Computed values

| Crystal | Space group | Method | Result |
|---|---|---|---|
| MnV2 | No. 139 | DFT-r2SCAN | volume of the conventional unit cell (6 atoms) 74.22 Å³ |
| Mg2CdIn2SiO8 | Cm | DFT-r2SCAN | volume of the conventional unit cell (Z = 2) 334.8 Å³ |